DFT results

Within rVV10, NbMoS4 (P-6m2) is found to have a volume of the unit cell (6 atoms) of 115.7 Å³.
Y3RhPd2Ga3 (No. 189) was studied in PET-OMAD-S (machine-learned potential), where its volume of the unit cell equals 169.7 Å³ and its number of formula units Z equals 1.
Within r2SCAN+U, PbNi(SeO3)2 (Cmc21) is found to have a volume of the unit cell (Z = 4) of 581.6 Å³.
Within r2SCAN meta-GGA, niobium subcarbide (No. 58) is found to have a volume of the unit cell (Z = 2) of 84.00 Å³.
Tl2BaO2 (No. 166) was studied in r2SCAN meta-GGA, where its volume of the unit cell (hexagonal axes, 15 atoms) equals 346.2 Å³.
Within PET-OMat-S (machine-learned potential), Ti2InC MAX phase is found to have a volume of the unit cell of 121.7 Å³, a number of atoms in the cell of 8 and a volume per atom of 15.22 Å³.
Ta2CN (No. 36) was studied in DFT-LDA, where its volume of the unit cell (16 atoms) equals 171.6 Å³.
Within DFT (PBEsol), Ba2AgSbO6 (I4/m) is found to have a volume of the unit cell of 287.9 Å³ and a number of atoms in the cell of 20.
Within HSE06 hybrid DFT, Hf5CoZn4 (No. 123) is found to have a volume of the unit cell (10 atoms) of 174.5 Å³.
Within r2SCAN meta-GGA, NaCl-type thorium mononitride is found to have a volume of the unit cell of 138.2 Å³ and a number of formula units Z of 4.
Within rev-vdW-DF2, NbMoTe4 (P-6m2) is found to have a volume of the unit cell of 155.4 Å³ and a number of atoms in the cell of 6.
Within PET-OMat-S (machine-learned potential), NiAs-type PtBi (P63/mmc) is found to have a volume of the unit cell (Z = 2) of 94.42 Å³.
Within PBE+D3(BJ), Sn2SSeTe2 (No. 156) is found to have a volume of the unit cell of 323.8 Å³ and a number of formula units Z of 2.
KMgBi (No. 129) was studied in r2SCAN+rVV10, where its volume of the unit cell (6 atoms) equals 197.9 Å³.
Lu2ZrRh (P4/mmm) was studied in DFT (PBEsol), where its volume of the unit cell (Z = 1) equals 85.83 Å³.
Rh2CoSb (I4/mmm) was studied in r2SCAN meta-GGA, where its volume of the unit cell (8 atoms) equals 116.5 Å³.
Ce3Zn4Si4 (No. 71) was studied in r2SCAN meta-GGA, where its volume of the unit cell (Z = 2) equals 435.2 Å³.
Ba2PtBi4 (No. 38) was studied in r2SCAN meta-GGA, where its volume of the unit cell equals 477.8 Å³, its number of atoms in the cell equals 14 and its volume per atom equals 34.13 Å³.
Ti5Al3C (No. 193) was studied in DFT (PBEsol), where its volume of the unit cell (18 atoms) equals 267.7 Å³ and its volume per atom equals 14.87 Å³.
Within DFT (PBE), BeLa2Sb2Te (P-6m2) is found to have a volume of the unit cell (Z = 1) of 234.6 Å³.
Within PBE+D3(BJ), As2Te2S (No. 160) is found to have a volume of the unit cell (hexagonal axes) of 360.9 Å³ and a number of atoms in the cell of 15.
Hf4TaSe5Te5 (P3m1) was studied in r2SCAN+rVV10, where its volume of the unit cell (15 atoms) equals 410.4 Å³.
Within r2SCAN0, alpha-ZrSi (Pnma) is found to have a volume of the unit cell of 139.6 Å³, a number of atoms in the cell of 8 and a volume per atom of 17.45 Å³.
Within r2SCAN meta-GGA, Si5O(AsO4)6 (R-3) is found to have a volume of the unit cell (hexagonal axes) of 1419 Å³ and a number of atoms in the cell of 108.
Within DFT (PBEsol), ordered Hf0.5Zr0.5N (No. 194) is found to have a volume of the unit cell of 92.98 Å³ and a number of atoms in the cell of 8.
Nb3N4 (No. 221) was studied in r2SCAN meta-GGA, where its volume of the unit cell (Z = 1) equals 78.89 Å³.
Within r2SCAN meta-GGA, Na14Li (No. 87) is found to have a volume of the unit cell (Z = 2) of 1095 Å³.
AsS2 (No. 12) was studied in r2SCAN+D3(BJ), where its volume of the unit cell equals 246.5 Å³ and its number of formula units Z equals 4.
LuNiIn2 (No. 63) was studied in r2SCAN+rVV10, where its volume of the unit cell equals 313.0 Å³, its number of formula units Z equals 4 and its volume per atom equals 19.56 Å³.
Within DFT-LDA, ZrIrCoAl (No. 216) is found to have a volume of the unit cell of 229.5 Å³ and a number of formula units Z of 4.
Within r2SCAN meta-GGA, ZrAuSn (No. 194) is found to have a volume of the unit cell of 123.2 Å³, a number of formula units Z of 2 and a volume per atom of 20.53 Å³.
Within r2SCAN meta-GGA, RbVN2 (No. 122) is found to have a volume of the unit cell of 272.8 Å³ and a number of formula units Z of 4.